First-principles data

According to r2SCAN+SOC, Zr8AgAuIn2 (C2/m) has a volume of the unit cell (Z = 2) of 519.9 Å³ and a volume per atom of 21.66 Å³.
At the PET-OMAD-S+D3(BJ) (machine-learned potential) level, Mg₃V₂O₈ (magnesium orthovanadate) (R3̄m) shows a volume of the unit cell (hexagonal axes) of 417.2 Å³ and a number of atoms in the cell of 39.
According to r²SCAN, Mo4P3 (Pnma) has a volume of the unit cell of 804.2 Å³ and a number of atoms in the cell of 56.
At the vdW-DF3-opt1 level, Mo₃S₃Se₂Te (Cm) shows a volume of the unit cell (18 atoms) of 357.0 Å³.
At the MS-B86bl level, Hf3Rh2AuAl3 (P-62m) shows a volume of the unit cell of 155.0 Å³ and a number of atoms in the cell of 9.
According to DFT-LDA, Th₂CuTe₆ (Pm) has a volume of the unit cell of 265.7 Å³ and a number of formula units Z of 1.
At the GGA-PBEsol level, In₅BN₆ (P3m1) shows a volume of the unit cell of 168.1 Å³, a number of formula units Z of 1 and a volume per atom of 14.01 Å³.
According to r²SCAN, CSi3 (P-4m2) has a volume of the unit cell (8 atoms) of 117.3 Å³.
According to PET-OMat-S+D3(BJ) (machine-learned potential), MgBe2Te3 (Cc) has a volume of the unit cell (24 atoms) of 602.6 Å³.
At the optPBE-vdW level, Mo₉NbTa₂ (Immm) shows a volume of the unit cell of 393.7 Å³ and a number of atoms in the cell of 24.
At the r²SCAN level, ScTi4N4 (C2/m) shows a volume of the unit cell of 196.0 Å³ and a number of atoms in the cell of 18.
According to r²SCAN, ordered Mg₀.₂₅Cd₀.₇₅Se (P3m1) has a volume of the unit cell (8 atoms) of 225.8 Å³ and a volume per atom of 28.23 Å³.
According to r2SCAN+rVV10, RbK2As7 (P-1) has a volume of the unit cell (Z = 2) of 650.0 Å³ and a volume per atom of 32.50 Å³.
According to r²SCAN, Rh₃V₂Mg (P4/mmm) has a volume of the unit cell (Z = 1) of 84.48 Å³ and a volume per atom of 14.08 Å³.
According to PET-OMAD-S (machine-learned potential), Ba₃S₂Te (P3̄m1) has a volume of the unit cell (6 atoms) of 209.5 Å³.
At the DFT-LDA level, Zn4STe3 (Amm2) shows a volume of the unit cell of 395.7 Å³ and a number of formula units Z of 2.
At the SevenNet-0 (machine-learned potential) level, HgS (mercury(II) sulfide) (P3₁21) shows a volume of the unit cell of 135.9 Å³, a number of atoms in the cell of 6 and a volume per atom of 22.65 Å³.
At the MACE-MPA-0 (machine-learned potential) level, Hf₂LaKO₆ (Amm2) shows a volume of the unit cell of 282.2 Å³, a number of formula units Z of 2 and a volume per atom of 14.11 Å³.
According to HSE12s, NbW (Fd3̄m) has a volume of the unit cell of 264.6 Å³ and a number of formula units Z of 8.
At the PET-MAD-S 1.6 (machine-learned potential) level, PdKRb₂Cl₂F₄ (I4/m) shows a volume of the unit cell (Z = 2) of 449.8 Å³ and a volume per atom of 22.49 Å³.
According to EAM (force field), PtNi5 (P2/m) has a volume of the unit cell of 67.59 Å³ and a number of formula units Z of 1.
According to HSE, Nb₂MgB₆ (P6/mmm) has a volume of the unit cell of 81.62 Å³, a number of atoms in the cell of 9 and a volume per atom of 9.069 Å³.
According to r2SCAN+rVV10, RbSbF₆ (rubidium hexafluoroantimonate) (R3̄) has a volume of the unit cell (hexagonal axes, 24 atoms) of 367.9 Å³.
According to MACE-MPA-0+D3(BJ) (machine-learned potential), HgCd₂Zn₃S₆ (Pm) has a volume of the unit cell (Z = 1) of 267.7 Å³.